DFT results

Hf11Ni4Zn9 (Cmmm); DFT (r2SCAN); unit cell volume (48 atoms) 812.2 Å³
SrInGaTe4 (I-4, No. 82); hybrid DFT (HSE06); unit cell volume (Z = 2) 500.6 Å³
Mg2Rh (C2/m, No. 12); DFT (LDA); unit cell volume 97.72 Å³; number of atoms in the cell 6
UCoSb2 (C2/m, No. 12); DFT (r2SCAN); unit cell volume (Z = 8) 737.0 Å³; volume per atom 23.03 Å³
Al3GaP2AsSb (Pmm2); SCAN; unit cell volume 184.0 Å³; number of atoms in the cell 8
Ti3VO8 (C222, No. 21); DFT (r2SCAN); unit cell volume 269.8 Å³; number of formula units Z 2
SrO2 (Cmcm); sX-LDA; unit cell volume (12 atoms) 196.7 Å³
Mn6BGe2 (P-62m, No. 189); DFT (r2SCAN); unit cell volume 115.2 Å³; number of formula units Z 1
Mg4RhPd2Au (R-3m); PET-MAD-S 1.6 (machine-learned potential); unit cell volume (hexagonal axes, 24 atoms) 378.6 Å³
CSi3 (C2/m, No. 12); PET-MAD-S 1.6 (machine-learned potential); unit cell volume 233.4 Å³; number of atoms in the cell 16; volume per atom 14.59 Å³
CuPt-ordered In2SbAs; PET-OMAD-S (machine-learned potential); unit cell volume (hexagonal axes) 376.7 Å³; number of formula units Z 3; volume per atom 31.40 Å³
penroseite (NiSe2); PBE+U; unit cell volume 235.6 Å³; number of formula units Z 4
InBiS2 (R-3m); WC; unit cell volume (hexagonal axes, Z = 3) 309.8 Å³
IrWO5 (Amm2, No. 38); DFT (r2SCAN); unit cell volume (Z = 2) 182.0 Å³; volume per atom 13.00 Å³
Ir2ZrIn (I4/mmm); DFT (r2SCAN); unit cell volume (8 atoms) 136.7 Å³
RuPt2Al4 (C2/m, No. 12); OFR2; unit cell volume 209.6 Å³; number of formula units Z 2; volume per atom 14.97 Å³
Pt5Hf4SnS20 (C2/m, No. 12); r2SCAN+rVV10; unit cell volume (60 atoms) 1255 Å³
SrGa4S7 (C2/c, No. 15); vdW-DF2; unit cell volume 1272 Å³; number of formula units Z 4
C4H4Al2Br6N2 (P21/c, No. 14); r2SCAN+rVV10; unit cell volume 723.2 Å³; number of atoms in the cell 36
HfZr2MoN4 (Cm, No. 8); DFT (r2SCAN); unit cell volume (16 atoms) 188.2 Å³
rock-salt RbBr (Fm-3m, No. 225); DFT (PBEsol); unit cell volume (8 atoms) 321.1 Å³; volume per atom 40.13 Å³
KBa3CuTe4 (R3m, No. 160); DFT (r2SCAN); unit cell volume (hexagonal axes, 27 atoms) 1065 Å³
Dy2IrNi (Fm-3m, No. 225); DFT (PBEsol); unit cell volume 297.3 Å³; number of formula units Z 4
tetragonal PdO; DFT (PBEsol); unit cell volume 49.15 Å³; number of formula units Z 2; volume per atom 12.29 Å³